Calculated properties

Formula	Space group	System	Functional	Atomic volume [Å3/atom]
Ni₂Sr₂Si₅Ge	Amm2	at 6 GPa	r2SCAN+rVV10	16.3
NaN3	P4/mmm	-	r2SCAN	13.2
AlSe	P63/mmc	no spin	r2SCAN+rVV10	25.0
BiAlO₃	C2/m	+2% biaxial strain in the (001) plane	HSE06	12.5
BiTlLi₂	Fm3̄m	-	r2SCAN+rVV10	22.4
Hg₃Pb₃Se₅Te	P3m1	-	AM05	35.1
NaKPH	P3m1	-	HISS	23.1
SnY₄PTe₂	Cmmm	P2/m order with 62% unlike pairs	PBEsol	26.6
TiCu₄Te₄	I4̄2m	+0.75% uniaxial strain along [110]	PBEsol	23.0
AgCaSr	P2₁/c	-	r2SCAN	35.4
CuCaAs₂	Cmcm	-	r2SCAN	19.8
ScGaAlN3	P-3m1	-	r2SCAN	9.7